When F2O2Pd (space group P-1) is calculated with rev-vdW-DF2, the unit cell volume is 128.1 Å³ and the number of formula units Z is 2.
When Hf2S3Se (space group P3m1) is calculated with PBE+D3(BJ), the unit cell volume is 270.1 Å³, the number of atoms in the cell is 12 and the volume per atom is 22.51 Å³.
When AlGa2Ni3 (space group P-3m1) is calculated with r2SCAN+rVV10, the unit cell volume (Z = 1) is 70.47 Å³ and the volume per atom is 11.74 Å³.
We ran AM05 on cubic rubidium lead triiodide (space group Pm-3m) and found that its unit cell volume is 252.6 Å³, its number of formula units Z is 1 and its volume per atom is 50.52 Å³.
We ran DFT-PBE on In2NP (space group P3m1) and found that its unit cell volume (Z = 1) is 84.08 Å³ and its volume per atom is 21.02 Å³.
We ran rVV10 on CdO4Sn3 (space group Pmm2) and found that its unit cell volume (8 atoms) is 146.0 Å³.
We ran GFN1-xTB (tight binding) on Ga2InN3 (space group P3m1) and found that its unit cell volume (6 atoms) is 85.37 Å³.
We ran DFT-HSE06 on Ga2P4SiZn (space group I-42m) and found that its unit cell volume (Z = 2) is 315.9 Å³ and its volume per atom is 19.74 Å³.
We ran HSE12 on Al2SeSi (space group I-42d) and found that its unit cell volume is 371.3 Å³ and its number of atoms in the cell is 16.
When BaHfSn2O7 (space group Imma) is calculated with PET-OMat-S (machine-learned potential), the unit cell volume is 607.8 Å³, the number of formula units Z is 4 and the volume per atom is 13.81 Å³.
We ran r2SCAN+rVV10 on SSb2Se2 (space group R-3m) and found that its unit cell volume (hexagonal axes) is 392.7 Å³ and its number of formula units Z is 3.
We ran DFT-r2SCAN on As6B4GaIn (space group Cm) and found that its unit cell volume (24 atoms) is 409.2 Å³ and its volume per atom is 17.05 Å³.
When MgTiPt14 (space group P4/mmm) is calculated with DFT-r2SCAN, the unit cell volume (Z = 1) is 243.0 Å³.
We ran DFT-PBE on CuMoNi2 (space group P-6m2) and found that its unit cell volume is 50.51 Å³ and its number of atoms in the cell is 4.
We ran DFT-PBEsol on Ca2F12In2LiNa (space group P3) and found that its unit cell volume is 202.2 Å³ and its number of formula units Z is 1.
We ran r2SCAN+rVV10 on C5H10BrN3O (space group P-1) and found that its unit cell volume is 388.8 Å³ and its number of formula units Z is 2.
When B1 indium(III) nitride is calculated with GFN1-xTB (tight binding), the unit cell volume is 114.8 Å³ and the number of atoms in the cell is 8.
When vacancy-ordered double perovskite I6Rb2Ti is calculated with r2SCAN+rVV10, the unit cell volume is 1434 Å³ and the number of atoms in the cell is 36.
When chromium(II) selenide (space group P6_3/mmc) is calculated with MACE-MPA-0 (machine-learned potential), the unit cell volume (4 atoms) is 76.48 Å³.
We ran rMS-RPBEl on SnAu2GeP4 (space group I-42m) and found that its unit cell volume is 353.7 Å³, its number of formula units Z is 2 and its volume per atom is 22.10 Å³.
We ran DFT-r2SCAN on Bi2LaO7Ta (space group Imma) and found that its unit cell volume is 658.7 Å³ and its number of formula units Z is 4.
When Rh2Zn7 (space group P-31m) is calculated with DFT-PBEsol, the unit cell volume is 123.2 Å³, the number of atoms in the cell is 9 and the volume per atom is 13.69 Å³.
We ran optB88-vdW on SeTe3Zr2 (space group P3m1) and found that its unit cell volume (6 atoms) is 183.7 Å³ and its volume per atom is 30.62 Å³.
We ran PBE+U on CaCu3O12V4 (space group C2/m) and found that its unit cell volume is 406.0 Å³ and its number of formula units Z is 2.